Computed values

| Crystal | Space group | Case | Functional | avg. m_h* at the HSE06 level [mₑ] |
|---|---|---|---|---|
| tetragonal BaSrZnN2 | P4/mmm | carriers: both | HSE06 with spin-orbit coupling where it matters, averaged at 300 K | 1.00 |